Calculated properties

Task: estimate the DFT (r2SCAN) result for Ho2Al3Si2 [C2/m, #12].
Answer: energy above hull 0.0 meV/atom, states at Fermi level 0.27 per eV per atom, unenhanced Sommerfeld coefficient 4.41 mJ/(mol K²) and density 5.93 g/cm³

Task: estimate the DFT (r2SCAN) result for CoRu [Pmma].
Answer: energy above hull 183 meV/atom, cohesive energy 5.33 eV/atom, states at Fermi level 0.98 per eV per atom, unenhanced Sommerfeld coefficient 4.62 mJ/(mol K²) and density 10.95 g/cm³

Q: What does DFT (r2SCAN) give for Ag7Zn2Sn2 [Cm, #8]?
A: The energy above hull is 83 meV/atom, the cohesive energy is 2.62 eV/atom, the states at Fermi level is 0.23 per eV per atom, the unenhanced Sommerfeld coefficient is 5.9 mJ/(mol K²), the density is 9.25 g/cm³ and the formation energy with spin-orbit coupling is 0.063 eV/atom.

Q: What does r2SCAN+rVV10 give for La3AsNS [P21/m, #11]?
A: The energy above hull is 126 meV/atom, the cohesive energy is 5.80 eV/atom, the states at Fermi level is 0.36 per eV per atom, the unenhanced Sommerfeld coefficient is 5.16 mJ/(mol K²) and the density is 5.44 g/cm³.

Task: estimate the DFT (r2SCAN) result for AuBe12 [I4/mmm].
Answer: energy above hull 128 meV/atom, cohesive energy 3.68 eV/atom, states at Fermi level 0.23 per eV per atom, unenhanced Sommerfeld coefficient 7.0 mJ/(mol K²), density 4.44 g/cm³ and formation energy with spin-orbit coupling 0.080 eV/atom

Q: What does DFT (r2SCAN) give for Zr2RhPt3Si4 [P-4m2, #115]?
A: The energy above hull is 49 meV/atom, the cohesive energy is 6.28 eV/atom, the states at Fermi level is 0.23 per eV per atom, the unenhanced Sommerfeld coefficient is 5.4 mJ/(mol K²), the density is 10.26 g/cm³ and the formation energy with spin-orbit coupling is -1.022 eV/atom.

Task: estimate the DFT (r2SCAN) result for ScMgIrPt [F-43m, #216].
Answer: energy above hull 59 meV/atom, cohesive energy 5.59 eV/atom, states at Fermi level 0.26 per eV per atom, unenhanced Sommerfeld coefficient 2.44 mJ/(mol K²), density 11.83 g/cm³ and formation energy with spin-orbit coupling -0.934 eV/atom

Task: estimate the DFT (r2SCAN) result for YPdSn [P-62m, #189].
Answer: energy above hull 99 meV/atom, cohesive energy 4.72 eV/atom, states at Fermi level 0.55 per eV per atom, unenhanced Sommerfeld coefficient 3.87 mJ/(mol K²), density 7.90 g/cm³ and formation energy with spin-orbit coupling -0.889 eV/atom

Q: What does DFT (r2SCAN) give for Sc4Al3Sn [Pmm2]?
A: The energy above hull is 125 meV/atom, the cohesive energy is 4.23 eV/atom, the states at Fermi level is 0.82 per eV per atom, the unenhanced Sommerfeld coefficient is 15.36 mJ/(mol K²), the density is 3.59 g/cm³ and the formation energy with spin-orbit coupling is -0.458 eV/atom.

Q: What does DFT (r2SCAN) give for YScCo2Ge2 [P-3m1, #164]?
A: The energy above hull is 21 meV/atom, the cohesive energy is 4.88 eV/atom, the states at Fermi level is 0.36 per eV per atom, the unenhanced Sommerfeld coefficient is 5.04 mJ/(mol K²) and the density is 6.47 g/cm³.

Task: estimate the DFT (r2SCAN) result for Mn2Pd5Au [Pbam].
Answer: energy above hull 5 meV/atom, cohesive energy 4.18 eV/atom, states at Fermi level 0.62 per eV per atom, unenhanced Sommerfeld coefficient 11.68 mJ/(mol K²), density 11.48 g/cm³ and formation energy with spin-orbit coupling -0.384 eV/atom

Task: estimate the DFT (r2SCAN) result for NiPdRhS4 [Imma, #74].
Answer: energy above hull 39 meV/atom, cohesive energy 4.20 eV/atom, states at Fermi level 0.47 per eV per atom, unenhanced Sommerfeld coefficient 7.77 mJ/(mol K²) and density 5.64 g/cm³

Task: estimate the DFT (r2SCAN) result for MnNi3Ga [C2/c, #15].
Answer: energy above hull 51 meV/atom, cohesive energy 4.28 eV/atom, states at Fermi level 0.53 per eV per atom, unenhanced Sommerfeld coefficient 6.20 mJ/(mol K²) and density 8.61 g/cm³

Task: estimate the DFT (r2SCAN) result for CaPtGe2Si [I4mm, #107].
Answer: energy above hull 77 meV/atom, cohesive energy 4.65 eV/atom, states at Fermi level 0.30 per eV per atom, unenhanced Sommerfeld coefficient 3.50 mJ/(mol K²), density 7.15 g/cm³ and formation energy with spin-orbit coupling -0.608 eV/atom

Task: estimate the DFT (r2SCAN) result for La2Ni7Al3 [P2/m, #10].
Answer: energy above hull 39 meV/atom, cohesive energy 4.72 eV/atom, states at Fermi level 0.66 per eV per atom, unenhanced Sommerfeld coefficient 18.6 mJ/(mol K²) and density 7.00 g/cm³

Task: estimate the r2SCAN+rVV10 result for Ca3Ce2UAs6 [C2/m, #12].
Answer: energy above hull 3 meV/atom, cohesive energy 4.76 eV/atom, states at Fermi level 0.89 per eV per atom, unenhanced Sommerfeld coefficient 25.1 mJ/(mol K²), density 5.74 g/cm³ and formation energy with spin-orbit coupling -1.457 eV/atom